r2SCAN predicts that Cs2WO4 (I-42d, no. 122) has a total spin moment of 0.00 μB per formula unit.
r2SCAN+rVV10 gives wurtz-stannite MnCu2SiS4 (remark: other calculations of this phase find no net moment) a total spin moment of 5.00 μB per formula unit.
r2SCAN gives K6FeSi8 (P-1, no. 2) a total spin moment of 0.00 μB per formula unit.
rVV10 gives UNCl (P4/nmm, no. 129) (remark: other calculations of this phase find no net moment) a total spin moment of 2.00 μB per formula unit.
r2SCAN gives TiMn2Rh (P4/mmm, no. 123) a total spin moment of 1.6 μB per formula unit.
PBE predicts that Ca2CuO2Br2 (I4/mmm, no. 139) has a total spin moment of 0.00 μB per formula unit.
HSE06 predicts that NaCa2GeO4F (Pnma, no. 62) has a total spin moment of 0.00 μB per formula unit.
v2-sregTM gives CdCoF5 (Immm, no. 71) (remark: another spin order may be lower) a total spin moment of 4.00 μB per formula unit.
HSE06 predicts that CuAlGeSiAs4 (Pc, no. 7) has a total spin moment of 0.00 μB per formula unit.
HSE06 predicts that Cu2GaVS4 (I-4, no. 82) (remark: another spin order may be lower) has a total spin moment of 2.0 μB per formula unit.
r2SCAN predicts that WCu (P-3, no. 147) has a total spin moment of 0.00 μB per formula unit.
HSE06 predicts that Cs2HfS3 (Cmcm, no. 63) has a total spin moment of 0.00 μB per formula unit.
r2SCAN+rVV10 gives MoReTe4 (P-6m2, no. 187) (remark: another spin order may be lower) a total spin moment of 0.96 μB per formula unit.
r2SCAN predicts that hexagonal Laves phase WBe2 has a total spin moment of 0.00 μB per formula unit.
r2SCAN gives CoSi (C2/m, no. 12) a total spin moment of 0.00 μB per formula unit.
mBEEF predicts that MnCoZn2 (I4/mmm, no. 139) (remark: other calculations of this phase find no net moment) has a total spin moment of 4.92 μB per formula unit.
r2SCAN predicts that Gd11Al20SbO48 (F222, no. 22) (remark: the magnetic order is undecided) has a total spin moment of 7.00 μB per formula unit.
WC gives MnPdNiAl (P4mm, no. 99) (remark: another spin order may be lower) a total spin moment of 4.29 μB per formula unit.
HISS predicts that U3ReO12 (Im-3m, no. 229) (remark: another spin order may be lower) has a total spin moment of 1.00 μB per formula unit.
r2SCAN+rVV10 predicts that Cu2ZnGe5P8 (P1, no. 1) has a total spin moment of 0.00 μB per formula unit.
PBE+U predicts that GdZrPt6 (P63/mmc, no. 194) (remark: another spin order may be lower) has a total spin moment of 7.02 μB per formula unit.
r2SCAN gives W16Mo15Sb (Immm, no. 71) a total spin moment of 0.00 μB per formula unit.
PBEsol gives MgPtGe (F-43m, no. 216) a total spin moment of 0.00 μB per formula unit.
r2SCAN predicts that Y2O2S (Immm, no. 71) has a total spin moment of 0.00 μB per formula unit.